First-principles data

1. rubidium platinum antimonide (Rb2PtSb2) (No. 63): r²SCAN+rVV10 volume of the conventional unit cell 698.0 Å³, number of atoms in the cell 20
2. Cd3Zn3S2Te4 (Pm): Stillinger-Weber (force field) volume of the conventional unit cell 333.3 Å³, number of atoms in the cell 12
3. copper mercury aluminum telluride (CuHg2AlTe4) (No. 82): r²SCAN+rVV10 volume of the conventional unit cell (16 atoms) 489.3 Å³
4. Ru11Pt (Pmm2): GFN1-xTB (tight binding) volume of the conventional unit cell (12 atoms) 172.9 Å³
5. lithium cobalt oxide (Li2CoO2) (No. 164): r²SCAN+U+rVV10 volume of the conventional unit cell (5 atoms) 42.35 Å³
6. intermetallic NiPb4 (No. 152): hybrid DFT (HSE06) volume of the conventional unit cell 387.3 Å³, number of formula units Z 3
7. ZrGa2Ge (Cmcm): DFT (r2SCAN) volume of the conventional unit cell 292.6 Å³, number of atoms in the cell 16
8. NaSc12Zr9S24 (P-62m): r²SCAN+rVV10 volume of the conventional unit cell 873.5 Å³, number of formula units Z 1
9. copper hafnium fluoride (CuHfF6) (No. 148): DFT-PBEsol volume of the conventional unit cell (hexagonal axes) 366.9 Å³, number of atoms in the cell 24, volume per atom 15.29 Å³
10. manganese iron beryllium boride (MnFeBeB) (No. 31): DFT (r2SCAN) volume of the conventional unit cell (Z = 2) 70.00 Å³, volume per atom 8.750 Å³
11. Ca15Cu16ZnO32 (C2/m): r²SCAN+U volume of the conventional unit cell 1489 Å³, number of atoms in the cell 128
12. NiBe7Ag16Ge8S32 (No. 5): DFT (r2SCAN) volume of the conventional unit cell (128 atoms) 2545 Å³
13. TiHfCN (P3m1): DFT-PBE volume of the conventional unit cell 44.42 Å³, number of atoms in the cell 4
14. Y3SbAsSe (No. 5): DFT (LDA) volume of the conventional unit cell (12 atoms) 295.1 Å³
15. intermetallic WIr2 (No. 71): DFT (r2SCAN) volume of the conventional unit cell (6 atoms) 88.08 Å³
16. tetradymite-type Bi2Se2Te: PET-MAD-S 1.6+D3(BJ) (machine-learned potential) volume of the conventional unit cell (hexagonal axes) 460.5 Å³, number of formula units Z 3
17. VSiP (No. 129): DFT (LDA) volume of the conventional unit cell 76.14 Å³, number of formula units Z 2
18. iron cobalt boride (FeCoB) (No. 69): DFT-PBEsol volume of the conventional unit cell 206.4 Å³, number of formula units Z 8
19. A15 AlNb3: PET-MAD-S 1.6 (machine-learned potential) volume of the conventional unit cell 140.2 Å³, number of atoms in the cell 8
20. Cs2RbMnO3 (P212121): PBE+U volume of the conventional unit cell 751.2 Å³, number of formula units Z 4
21. stannite SnZnAg2S4: mBEEF volume of the conventional unit cell 374.8 Å³, number of formula units Z 2
22. titanium oxide (TiO) (No. 12): DFT (r2SCAN) volume of the conventional unit cell 347.8 Å³, number of atoms in the cell 32, volume per atom 10.87 Å³
23. infinite-layer FeSrO2 (No. 123): DFT-PBE volume of the conventional unit cell 54.12 Å³, number of formula units Z 1
24. lithium lanthanum nickel silicide (LiLaNi4Si3) (No. 63): DFT (r2SCAN) volume of the conventional unit cell 514.1 Å³, number of atoms in the cell 36, volume per atom 14.28 Å³